DFT results

At the DFT (PBE) level, tetragonal Ca2ScNbO6 in P4/mmm shows a unit-cell volume of 131.6 Å³, a number of formula units Z of 1 and a volume per atom of 13.16 Å³.

According to r2SCAN+U+rVV10, monoclinic Cu(BF4)F in C2/m has a unit-cell volume (28 atoms) of 350.3 Å³ and a volume per atom of 12.51 Å³.